Simulation summary

- Ba2CaIn2As4 (C2/m, monoclinic): r2SCAN+rVV10 rms displacement along one axis at 0 K (Ba) 0.042 Å, rms displacement along one axis at 0 K (Ca) 0.054 Å, rms displacement along one axis at 0 K (In) 0.041 Å, rms displacement along one axis at 0 K (As) 0.045 Å
- SrLaAgS3 (Pnma, orthorhombic): r2SCAN+rVV10 rms displacement along one axis at 0 K (Ag) 0.045 Å, rms displacement along one axis at 0 K (Sr) 0.046 Å, rms displacement along one axis at 0 K (La) 0.037 Å, rms displacement along one axis at 0 K (S) 0.053 Å
- CsSnSe2S (P-1, triclinic): r2SCAN+rVV10 rms displacement along one axis at 0 K (Cs) 0.052 Å, rms displacement along one axis at 0 K (Sn) 0.041 Å, rms displacement along one axis at 0 K (Se) 0.050 Å, rms displacement along one axis at 0 K (S) 0.060 Å
- Cr3Ge (Pm-3n): r²SCAN rms displacement along one axis at 0 K (Cr) 0.040 Å, rms displacement along one axis at 0 K (Ge) 0.037 Å
- Ag2FeScO4 (P-3m1): r2SCAN+U rms displacement along one axis at 0 K (Ag) 0.043 Å, rms displacement along one axis at 0 K (Fe) 0.041 Å, rms displacement along one axis at 0 K (Sc) 0.041 Å, rms displacement along one axis at 0 K (O) 0.054 Å
- CdGe2O5 (P-1): r²SCAN rms displacement along one axis at 0 K (Cd) 0.039 Å, rms displacement along one axis at 0 K (Ge) 0.033 Å, rms displacement along one axis at 0 K (O) 0.055 Å
- YbClF (P4/nmm, tetragonal): r²SCAN rms displacement along one axis at 0 K (Yb) 0.035 Å, rms displacement along one axis at 0 K (Cl) 0.055 Å, rms displacement along one axis at 0 K (F) 0.060 Å
- Sr2Al2SiO7 (P21): r²SCAN rms displacement along one axis at 0 K (Sr) 0.040 Å, rms displacement along one axis at 0 K (Al) 0.043 Å, rms displacement along one axis at 0 K (Si) 0.041 Å, rms displacement along one axis at 0 K (O) 0.057 Å
- lithium tetrahydroxyborate (Pbca, orthorhombic): r²SCAN rms displacement along one axis at 0 K (Li) 0.083 Å, rms displacement along one axis at 0 K (H) 0.129 Å, rms displacement along one axis at 0 K (B) 0.057 Å, rms displacement along one axis at 0 K (O) 0.064 Å
- CoZrBr6 (C2/c, monoclinic): r2SCAN+U+rVV10 rms displacement along one axis at 0 K (Co) 0.053 Å, rms displacement along one axis at 0 K (Zr) 0.044 Å, rms displacement along one axis at 0 K (Br) 0.051 Å
- Ca4Al6O12Te (I-43m, cubic): r²SCAN rms displacement along one axis at 0 K (Ca) 0.055 Å, rms displacement along one axis at 0 K (Al) 0.045 Å, rms displacement along one axis at 0 K (O) 0.062 Å, rms displacement along one axis at 0 K (Te) 0.047 Å
- Mn2VS4 (P-1): r²SCAN rms displacement along one axis at 0 K (Mn) 0.047 Å, rms displacement along one axis at 0 K (V) 0.045 Å, rms displacement along one axis at 0 K (S) 0.050 Å